Computed values

r2SCAN gives CsWO3F (P-6) a cell volume of 320.6 Å³ and a number of atoms in the cell of 18.
rev-vdW-DF2 predicts that Ta2WTe6 (C2/m) has a cell volume of 470.9 Å³, a number of atoms in the cell of 18 and a volume per atom of 26.16 Å³.
r2SCAN gives Hg3Se4Zn (P-43m, No. 215) a cell volume of 222.2 Å³ and a number of atoms in the cell of 8.
r2SCAN predicts that TlVF6 (R-3) has a cell volume (hexagonal axes, 24 atoms) of 381.4 Å³ and a volume per atom of 15.89 Å³.
PBEsol gives Cl2INZn3 (Pm, No. 6) a cell volume (7 atoms) of 149.1 Å³.
PBEsol gives In4NSb3 (P3m1, No. 156) a cell volume (8 atoms) of 235.7 Å³.
r2SCAN+rVV10 predicts that NiSe5Te (P1, No. 1) has a cell volume of 514.1 Å³ and a number of formula units Z of 3.
r2SCAN+rVV10 gives Cu3La3Pd2 (Cmcm, No. 63) a cell volume (32 atoms) of 710.1 Å³.
SevenNet-0 (machine-learned potential) gives Sc2In2AlN5 (Imm2) a cell volume of 232.5 Å³ and a number of atoms in the cell of 20.
PBEsol predicts that CuMg2Sn (F-43m, No. 216) has a cell volume (Z = 4) of 303.3 Å³.
MACE-MPA-0 (machine-learned potential) gives CLi6O (P-6m2, No. 187) a cell volume (Z = 1) of 79.25 Å³ and a volume per atom of 9.907 Å³.
PET-OMAD-S (machine-learned potential) gives AsNb4P3 (C2, No. 5) a cell volume of 255.8 Å³, a number of formula units Z of 2 and a volume per atom of 15.99 Å³.